Simulation summary

Mg2CuAuSi2 (F222, No. 22) / MACE-MPA-0 (machine-learned potential) / cell volume V (24 atoms): 403.4 Å³ / volume per atom: 16.81 Å³
CuIn2AsS2 (I-4m2) / PBE / volume of the conventional unit cell: 292.1 Å³ / number of atoms in the cell: 12 / volume per atom: 24.34 Å³
Al4Ga2PNAs4 (Cm, No. 8) / r2SCAN / unit cell volume (24 atoms): 479.0 Å³
Ta3Sc6C6S2Br (P-3m1, No. 164) / r2SCAN / unit cell volume (Z = 1): 248.9 Å³
WTeO6 (R-3) / PBEsol (remark: doubtful: two programs disagree under PBEsol) / unit cell volume (hexagonal axes, Z = 3): 294.9 Å³
Mg4Se3S (Pmn21) / r2SCAN+rVV10 / unit-cell volume: 401.8 Å³ / number of atoms in the cell: 16 / volume per atom: 25.11 Å³
SrMo2SiGeC (P4mm) / PBEsol / conventional cell volume (Z = 1): 98.95 Å³
AgAl (R-3m, No. 166) / MACE-MPA-0 (machine-learned potential) / unit cell volume (hexagonal axes): 101.1 Å³ / number of atoms in the cell: 6
TiMo5Ir2 (P-4m2) / MACE-MPA-0 (machine-learned potential) / unit cell volume: 121.6 Å³ / number of atoms in the cell: 8
Sc3InO6 (Pm, No. 6) / PET-OMAD-S+D3(BJ) (machine-learned potential) / unit cell volume: 121.8 Å³ / number of atoms in the cell: 10
In5Ni9 (P-6m2, No. 187) / r2SCAN / cell volume: 202.2 Å³ / number of atoms in the cell: 14
Ni2FeSb (Fm-3m, No. 225) / PBEsol (remark: not the ground state) / cell volume V: 207.7 Å³ / number of formula units Z: 4
Zn4CdS3Se2 (R3m, No. 160) / r2SCAN+rVV10 / unit-cell volume (hexagonal axes): 649.5 Å³ / number of formula units Z: 3
SnGeSi14 (Amm2, No. 38) / PBEsol / volume of the unit cell: 672.6 Å³ / number of formula units Z: 2 / volume per atom: 21.02 Å³
HfZr3Pd2 (P4mm) / PET-OMat-S (machine-learned potential) / cell volume: 120.0 Å³ / number of atoms in the cell: 6
ordered Sr0.5Ca0.5Se2 (C2, No. 5) / PET-OMat-S (machine-learned potential) / conventional cell volume: 340.2 Å³ / number of atoms in the cell: 12
Zn2TeS (P-4m2) / r2SCAN+rVV10 / cell volume V: 1874 Å³ / number of formula units Z: 20 / volume per atom: 23.43 Å³
Cd5Mg2Te7 (R3m, No. 160) / HSE06 / unit cell volume (hexagonal axes, 42 atoms): 1464 Å³
Be2BaTl2F8 (R-3m, No. 166) / r2SCAN+rVV10 / unit cell volume (hexagonal axes, Z = 3): 575.2 Å³
Mn2U (Imma, No. 74) / r2SCAN / cell volume V: 166.8 Å³ / number of formula units Z: 4
Cu3NbTe2S2 (Cmm2) / MACE-MPA-0+D3(BJ) (machine-learned potential) / unit cell volume: 359.7 Å³ / number of formula units Z: 2
Y2LiKO4 (P2/m, No. 10) / r2SCAN / volume of the unit cell: 233.1 Å³ / number of formula units Z: 2 / volume per atom: 14.57 Å³
Pd4ScCa3 (P4/mmm, No. 123) / r2SCAN / unit cell volume: 164.6 Å³ / number of atoms in the cell: 8
CsP2N3F2 (Pmn21) / r2SCAN / unit-cell volume (16 atoms): 275.0 Å³
CuAg (C2/m, No. 12) / MACE-MPA-0 (machine-learned potential) / volume of the conventional unit cell: 120.9 Å³ / number of formula units Z: 4
ScAlPAs (R3m) / PBEsol / unit cell volume (hexagonal axes, 24 atoms): 577.4 Å³
PdV3N (Pm-3m, No. 221) / HSE12s / cell volume: 58.20 Å³ / number of formula units Z: 1
AgLuTe2 (P2_1/m, No. 11) / r2SCAN+rVV10 / conventional cell volume (8 atoms): 235.4 Å³
fluorite-type SnO2 (Fm-3m) / PBEsol / unit cell volume: 131.5 Å³ / number of formula units Z: 4 / volume per atom: 10.96 Å³
CoTa3B4 (Amm2, No. 38) / r2SCAN / volume of the conventional unit cell (64 atoms): 666.9 Å³
Sn4Ge9Pb3 (P3m1, No. 156) / r2SCAN / unit cell volume: 466.2 Å³ / number of formula units Z: 1 / volume per atom: 29.14 Å³
B2 RuTi (Pm-3m) / revPBE / volume of the unit cell: 29.81 Å³ / number of atoms in the cell: 2